Simulation summary

[r²SCAN with HSE06 band edges] Cu4Zr7S16 (space group R3m, no. 160), V_S center, site 9b at 0.17 0.83 0.02 (remark: further charges may be stable): (+/2+) thermodynamic transition level above the valence band edge = 1.06 eV, (+/2+) thermodynamic transition level below the conduction band edge = 0.03 eV, (0/+) thermodynamic transition level above the valence band edge = 1.08 eV, (0/+) thermodynamic transition level below the conduction band edge = 0.01 eV
[r²SCAN+U] Ni2O(SO4) (space group C2/m, no. 12): valence-band separation E_v1 − E_v2 within the VBM spin channel = 0.26 eV
[HSE] EuFeP2O7 (space group P-1): largest unsigned sphere-projected magnetic moment among europium sites = 6.77 μB, largest unsigned sphere-projected magnetic moment among iron sites = 3.44 μB
[GGA-PBEsol] MnGaGe (space group P4/nmm, no. 129), -2.4% biaxial strain in the (100) plane: wavenumber of the lowest-lying optical phonon at the Brillouin zone centre (negative if imaginary) = 92.80 cm^-1
[r²SCAN] Sc6Rh7Al16(110) surface (space group Fm-3m, no. 225), outermost layer Sc2Rh3Al8, subsurface 2 Al and, on the other side, outermost layer 2 Al, subsurface 2 Sc: surface energy γ̄ (mean of top and bottom surfaces) = 1.67 J m-2, mean direction-averaged surface stress (tensile positive) = 2.1 N/m
[r²SCAN shifted to the HSE06 gap] Tl2SrNpF8 (space group Pmmm, no. 47): index of refraction for a-polarized light (589 nm) = 1.68, refractive index n along [010] at λ = 589 nm = 1.67, refractive index for 589 nm light polarised parallel to the c-axis = 1.69
[G0W0@r²SCAN] tetragonal lithium metaborate: calculated minimum direct band gap (G0W0+SOC) = 10.92 eV, calculated difference between the direct and fundamental band gaps (G0W0+SOC) = 0.09 eV
[r²SCAN] thallium indium diselenide (TlInSe2) (space group R-3m, no. 166) (remark: without LO-TO splitting): highest-frequency Γ mode without LO–TO splitting = 167 cm^-1
[r²SCAN+U] NaPuCl4 (space group P4/mmm, no. 123): average volume per atom = 25.5 Å^3/atom
[r²SCAN] CuRh2Se4 (space group C2/m, no. 12): principal EFG component V_zz at the Cu site = -3.11 ×10²¹ V/m², EFG asymmetry parameter η at the Cu site = 0.47, absolute value of the nuclear quadrupole coupling constant of copper = 16.5 MHz, max. NQR freq. (Cu) = 8.57 MHz, principal EFG component V_zz at the Rh site = 3.02 ×10²¹ V/m², EFG asymmetry parameter η at the Rh site = 0.21
[r²SCAN+rVV10] Rb2UNp2Te6 (space group C2/m, no. 12): U local moment = 2.31 μB, Np local moment = 3.77 μB
[r²SCAN shifted to the HSE06 gap] K3Al4(PO4)2F9 (space group P21/m, no. 11): photon energy at which the direct absorption coefficient reaches 1 μm⁻¹ = 9.04 eV, calculated absorption threshold measured from the band-gap energy = 1.49 eV, photon energy at which the direct absorption coefficient reaches 10 μm⁻¹ = 9.77 eV, direct absorption coefficient at 589 nm = 0.00 per μm, ideal solar cell efficiency η (thickness L = 0.5 μm, direct absorption) = 0.0 %
[r²SCAN+rVV10] K6NbP4 (space group P63mc, no. 186): Nb-4d N(E_F) per eV per Nb atom = 0.028, P-3p N(E_F) per eV per P atom = 2.31
[Kwant, on bands from HSE06 with spin-orbit coupling] tin disulfide (SnS2) (space group I-42d, no. 122): tunneling current density at 0.3 V reverse bias = -5.4 log₁₀ of A/cm²
[r²SCAN with spin–orbit coupling] Zn2SnTe4 (space group P-42m, no. 111) (remark: The undoped crystal's own electrons and holes change the coefficient by 10 μV/K or more up to 10¹⁹ per cm³ at 300 K, up to 10²⁰ at 600 K and up to 10²⁰ at 900 K, and the second set's often at heavier doping and lower temperature too. Those values, of which some even have their sign reversed, hang on the gap, and on giving electrons and holes the same relaxation time. r2SCAN usually makes a gap too narrow. HSE06 gives these bands a gap of 0.19 eV): ratio of electrical conductivity to relaxation time at 300 K without doping = 0.59 ×10¹⁸ per Ω m s, ratio of electrical conductivity to relaxation time at 600 K without doping = 2.4 ×10¹⁸ per Ω m s, ratio of electrical conductivity to relaxation time at 900 K without doping = 5.0 ×10¹⁸ per Ω m s
[r²SCAN+U] KPb2UBr8 (space group P2/m, no. 10): calculated lowest direct bandgap = 1.70 eV, calculated band gap including spin-orbit coupling = 0.90 eV
[r²SCAN+rVV10] Mg4Te3S (space group Pmm2), at 300 K: lattice thermal conductivity along the a axis = 9.5 W/(m·K), κ_lat (b axis) = 7.2 W/(m·K), lattice thermal conductivity along the c axis = 7.0 W/(m·K)
[r²SCAN] L12 NiPt3 (space group Pm-3m, no. 221): elastic tensor component C11 = 351 GPa, elastic tensor component C12 = 206 GPa, elastic tensor component C44 = 115 GPa
[HSE] amorphous HfSiO4, As on Si's site (remark: this method missed its lab check; a learned potential made the glass): standard deviation of the site distribution of vertical levels for the 0 to +1 transition, referenced to the valence band top = 0.68 eV, standard deviation of the site distribution of vertical levels for the 0 to -1 transition, referenced to the valence band top = 0.83 eV, standard deviation of the site distribution of vertical levels for the -1 to 0 transition, referenced to the valence band top = 0.32 eV
[optB88-vdW] FeIr3Ga2(101) surface (space group P4/mmm, no. 123), 11.4 Å film: magnetic moment per atom = 0.62 μB per atom
[HSE] C13H10N2O6 (space group P-1, no. 2): calculated lowest direct bandgap = 3.33 eV, calculated band gap including spin-orbit coupling = 3.19 eV
[r²SCAN with HSE06 band edges] K3ErSi3O8(OH)2 (space group Pnma, no. 62), K_Er center, in the growth that favours it most (remark: further charges may be stable): charge-state -1 formation energy (E_F at the VB maximum) = 5.49 eV, charge-state -2 formation energy (E_F at the VB maximum) = 8.41 eV
[r²SCAN] La2Mg16Pd (space group R3m): Mg–Pd nearest-neighbor distance = 2.79 Å, Mg–Mg nearest-neighbor distance = 2.89 Å, La–Pd nearest-neighbor distance = 3.36 Å, La–Mg nearest-neighbor distance = 3.62 Å
[r²SCAN] MnRh4Ga3 (space group R-3m, no. 166): real relative permittivity (n² − k²) at 633 nm = 6.2, imaginary part of the dielectric constant at a wavelength of 633 nm = 18